1. tantalum tungsten telluride (TaWTe4) [Pm]: vdW-DF-cx volume of the unit cell 151.2 Å³, number of atoms in the cell 6, volume per atom 25.20 Å³
2. titanium tin oxide (Ti2SnO5) [P21/c]: r2SCAN+rVV10 volume of the unit cell 777.0 Å³, number of atoms in the cell 64, volume per atom 12.14 Å³
3. manganese aluminum germanide (MnAl6Ge2) [P-62m]: LDA volume of the unit cell (Z = 1) 137.3 Å³
4. V7Co intermetallic [I4/mmm]: r2SCAN volume of the unit cell 203.1 Å³, number of formula units Z 2
5. Sc2AgIn intermetallic [Fm-3m]: r2SCAN volume of the unit cell 340.5 Å³, number of atoms in the cell 16, volume per atom 21.28 Å³
6. rubidium platinum hydride (Rb2PtH4) [P42/mnm]: r2SCAN volume of the unit cell (Z = 2) 289.9 Å³
7. Cu2In3 intermetallic [C2/m]: SevenNet-0 (machine-learned potential) (remark: doubtful: it relaxed to a cell whose proportions differ from the given one's by over 8%) volume of the unit cell (Z = 2) 200.6 Å³, volume per atom 20.06 Å³
8. Al1 Ga1 N1 P1 [R3m]: PBE volume of the unit cell (hexagonal axes, Z = 3) 188.2 Å³, volume per atom 15.68 Å³
9. MgPt intermetallic [R-3m]: PET-OMat-S (machine-learned potential) volume of the unit cell (hexagonal axes) 99.26 Å³, number of formula units Z 3
10. SrCuGa2 intermetallic [R-3m]: r2SCAN volume of the unit cell (hexagonal axes) 262.3 Å³, number of formula units Z 3, volume per atom 21.86 Å³
11. CsRhP [P4/nmm]: vdW-DF3-opt2 volume of the unit cell (Z = 2) 182.3 Å³
12. yttrium scandium indium nitride (YSc2InN4) [P2/m]: PBEsol volume of the unit cell 98.37 Å³, number of formula units Z 1, volume per atom 12.30 Å³